MnFe2As3 (P63/mmc) by r2SCAN -> formation energy -0.16 eV atom⁻¹
SnKSb (#186) by r²SCAN+rVV10 -> formation energy -0.40 eV atom⁻¹
Ag2LuSi2 (#139) by r2SCAN -> formation energy -0.31 eV atom⁻¹
TcMnI2Br4 (#1) by r²SCAN+U -> formation energy -0.73 eV atom⁻¹
Th2Se3S (P-62m) by r²SCAN+rVV10 -> formation energy -2.13 eV atom⁻¹
MoWTaN3 (#156) by optB86b-vdW -> formation energy -0.71 eV atom⁻¹
Ti2Bi2Po2S3 (#187) by rev-vdW-DF2 -> formation energy -0.77 eV atom⁻¹
Gd2SbAs (#166) by r²SCAN+rVV10 -> formation energy -1.54 eV atom⁻¹
1T-SiTe2 (P-3m1) by r2SCAN -> formation energy 0.05 eV atom⁻¹
Mg4Na3RbF12 (#204) by r2SCAN -> formation energy -3.51 eV atom⁻¹
Mn3NaO4 (#12) by r2SCAN -> formation energy -1.94 eV atom⁻¹
BiSbO3 (#160) by HSE06 -> formation energy -1.07 eV atom⁻¹
MnTiB (#189) by r2SCAN -> formation energy -0.58 eV atom⁻¹
CsCl-type HgLa (#221) by r²SCAN+rVV10 -> formation energy -0.59 eV atom⁻¹
NbTaC2 (#194) by r2SCAN -> formation energy -0.62 eV atom⁻¹
MoRuTi2 (#123) by PBEsol -> formation energy -0.42 eV atom⁻¹